{"compound": "tetragonal lutetium oxyhydroxide", "method": "HSE06 hybrid DFT", "calculated smallest valence-to-conduction band separation at the same k-point [eV]": 6.52, "ρ_calc [g cm⁻³]": 8.67}